Computed values

| Formula | Symmetry | System | Theory | Remark | Result |
|---|---|---|---|---|---|
| ULiNa2Br6 | P21/c, No. 14 | - | r²SCAN+U | - | shortest Li–Br distance 2.70 Å; shortest U–Br distance 2.91 Å; shortest Na–Br distance 3.00 Å |
| MoNbSe2Te2 | P-6m2, No. 187 | Mo_{Te}⁰, 24 atoms per supercell | rev-vdW-DF2 | - | DOS near EF (about ±0.4 eV) 0.569 states/eV per atom |
| In4I2BrCl | Cm, No. 8 | - | HSE06 | doubtful: it includes the strain energy of another functional's geometry | E_f -0.63 eV atom⁻¹ |
| ordered Sr0.5Ca0.5Au5 | Pmmm, No. 47 | - | r²SCAN | - | elastic constant C11 179 GPa; elastic constant C12 89.0 GPa; elastic constant C13 85.2 GPa; elastic constant C22 143 GPa; elastic constant C23 80.0 GPa; elastic constant C33 144 GPa |
| CoGa2O4 | Fd-3m | - | r²SCAN | - | mass per unit volume 6.01 g/cm3; formation energy with respect to competing phases -9 meV atom⁻¹; atomization energy per atom 4.95 eV atom⁻¹ |
| ZnSr2NAs(0 1 0) | P21/m, No. 11 | film 4.0 angstroms in thickness | HSE06 | - | surface electron affinity 1.89 eV |
| SnPd6Ta | P4/mmm, No. 123 | - | r²SCAN | - | mean Bader charge on tantalum atoms 1.63 e; mean Bader charge on palladium atoms -0.39 e; mean Bader charge on tin atoms 0.73 e |
| Cs2WBr2F4 | I4/mmm | - | r²SCAN+U+rVV10 | - | in-plane (ab) hole effective mass 9.0 m₀; hole effective mass along c 3.4 m₀ |
| Co5AuS8 | F-43m | - | HSE06 | - | computed band gap 0.00 eV |
| LaSc3N4 | P4/mmm | - | GGA-PBEsol | - | computed band gap 0.00 eV |
| MgRu2CoC | P4/mmm | - | SevenNet-l3i5 (machine-learned potential) | - | average volume per atom 12.4 Å^3/atom |
| AuPd5Ti6 | Immm, No. 71 | - | r²SCAN | - | Ti 3d electron count per atom (filled states) 2.8; centroid of the occupied Ti 3d PDOS (EF = 0) -1.75 eV; Pd 4d electron count per atom (filled states) 9.2; centroid of the occupied Pd 4d PDOS (EF = 0) -3.79 eV; Au 5d electron count per atom (filled states) 9.5; centroid of the occupied Au 5d PDOS (EF = 0) -5.61 eV |
| Ca2Ir3InGa4 | P-4m2 | - | r²SCAN | - | bandwidth of hyperbolic dispersion 0.00 eV; average interband ε₂ between 800 and 2500 nm 45 |
| Co2Fe | I4/mmm, No. 139 | - | r²SCAN | - | Fe 3d electron count per atom (filled states) 6.7; centroid of the occupied Fe 3d PDOS (EF = 0) -3.28 eV; Co 3d electron count per atom (filled states) 7.7; centroid of the occupied Co 3d PDOS (EF = 0) -2.97 eV |
| Ni2YGeSi | I4mm, No. 107 | - | r²SCAN | - | principal component of the electric field gradient at the germanium site 5.67 ×10²¹ V/m²; η of the EFG at Ge 0.00; magnitude of the Ge quadrupole coupling constant 26.9 MHz; highest pure quadrupole resonance frequency of germanium 4.48 MHz; principal component of the electric field gradient at the silicon site 3.12 ×10²¹ V/m²; η of the EFG at Si 0.00 |
| ZnAg2Hf | Fm-3m, No. 225 | - | HISS | - | computed band gap 0.00 eV |